Calculated properties

r2SCAN run on KYCoCl6 (space group P312) finished: V/N = 28.7 Å^3/atom
r²SCAN with HSE06 band edges run on TiSe/AlGaN2(0001) (remark: this method failed its lab check) finished: n-SBH = 0.78 eV, p-SBH = 3.40 eV
PBEsol run on MgRh2Ni (space group I-4m2) finished: θ_D from the mean sound velocity = 420.3 K
r2SCAN run on CePt2Sn (space group P6_3/mmc) finished: 5s orbital population per Sn atom (occupied states) = 1.4, centroid of the occupied Sn 5s PDOS (E_F = 0) = -8.07 eV, 5p orbital population per Sn atom (occupied states) = 2.7, centroid of the occupied Sn 5p PDOS (E_F = 0) = -3.48 eV
r²SCAN+rVV10 run on TcClF3 (space group P4_2/mnm) finished: mass density = 3.57 g/cm3, energy above the convex hull of competing phases = 81 meV atom⁻¹, cohesion energy = 4.10 eV per atom
BLYP+D3(BJ) run on GaSF (space group R3m), at 8 GPa finished: lowest zone-center optical phonon frequency (negative if imaginary) = 132.7 cm-1
r²SCAN+rVV10 run on amorphous Ge40As22Se38 (remark: a learned potential made the glass) finished: ρ = 4.81 g/cm3
PBEsol run on ZnScGaSe3Te (space group P1) finished: lowest zone-center optical phonon frequency (negative if imaginary) = 51.09 cm-1, ⟨ε_∞⟩ = 7.825, orientationally averaged refractive index in the long-wavelength limit = 2.797
r2SCAN run on Cu2F5 (space group C2/c) finished: distance between the nearest copper and fluorine atoms = 1.86 angstrom
r²SCAN with HSE06 band edges run on Al2O3 (space group Pna21), F on O's site, site 4a at 0.02 0.82 0.13 (remark: further charges may be stable) finished: (+/-) thermodynamic transition level above the valence band edge = 6.58 eV, (+/-) thermodynamic transition level below the conduction band edge = 0.42 eV
r2SCAN run on Sr8MgPt2 (space group C2/m) finished: g(E_F) = 0.87 per eV per atom
r²SCAN+rVV10 run on Mg2PbGePAs3 (space group P1), at the lattice parameters of Mg2SnPbPAs3 finished: calculated direct gap E_g,dir = 0.557 eV
r2SCAN run on BaGe2F6 (space group C2/c) finished: 5p orbital population per Ba atom (occupied states) = 6.0, centre of gravity of the occupied Ba 5p states with respect to the top of the valence band = -11.15 eV, 4s orbital population per Ge atom (occupied states) = 1.6, centre of gravity of the occupied Ge 4s states with respect to the top of the valence band = -3.95 eV, 4p orbital population per Ge atom (occupied states) = 1.1, centre of gravity of the occupied Ge 4p states with respect to the top of the valence band = -3.31 eV
r²SCAN+U run on K2Co3V2O8(OH)2 (space group C2/m), 300 K finished: median free path ℓ of the phonons that carry heat = 31 nm, median group velocity of heat-carrying phonons = 3.0 km s⁻¹, median relaxation time of heat-carrying phonons = 9.4 ps
r2SCAN run on Hf2PdZn (space group P4/mmm) finished: Hf 5d projected DOS at the Fermi level (states/eV per Hf atom) = 1.11, Pd 4d projected DOS at the Fermi level (states/eV per Pd atom) = 0.35, Zn 3d projected DOS at the Fermi level (states/eV per Zn atom) = 0.015
r²SCAN+rVV10 run on germanium(IV) sulfate (space group C2/c) finished: convex hull distance ΔE_hull = 67 meV atom⁻¹, cohesion energy = 4.37 eV per atom, mass density = 3.11 g/cm3; vs experiment: Ge(SO4)2 (phase not stated): density 3.92 g/cm³
r²SCAN+rVV10 with HSE06 band edges run on fcc Al(111) on rhombohedral BaSnF6(11-20) (remark: this method failed a lab check: a barrier's change between two metals on one substrate) finished: n-SBH = 0.340 eV, p-SBH = 7.41 eV
r2SCAN run on tristrontium tungstate (space group P2_1/c) finished: formation enthalpy = -2.99 eV per atom
r²SCAN shifted to the HSE06 gap run on Cs3Pb2(CO3)3I (space group C2/m) finished: long-wavelength limit of the optical refractive index n_∞ = 1.76, clamped-ion dielectric permittivity ε(∞) = 3.11, 589 nm refractive index = 1.80, static electronic birefringence = 0.069, birefringence value (Δn) at λ = 589 nm = 0.089, Abbe number V_d = 26
GFN1-xTB (tight binding) run on Ge6SiC (space group P3m1), -1.2% biaxial strain in the (0001) plane finished: calculated VBM–CBM gap = 0.00 eV
r2SCAN run on BaIn (space group Pmma) finished: interband part of Im ε(ω) at a photon energy of 3 eV = 11, interband part of Im ε(ω) at a photon energy of 5 eV = 3.2
r²SCAN+rVV10 run on C20H16ClNO (space group P-1) finished: electron effective mass = 5.10 m₀
r2SCAN run on Fr4TcO5 (space group I4) finished: in-plane (ab) hole effective mass = 7.5 m₀, c-axis hole mass m_h,c = 32 m₀
r2SCAN run on CaCr6Ge6 (space group Amm2) finished: elastic modulus c11 = 251 GPa, elastic modulus c12 = 36.0 GPa, elastic modulus c13 = 48.8 GPa, elastic modulus c22 = 155 GPa, elastic modulus c23 = 25.9 GPa, elastic modulus c33 = 160 GPa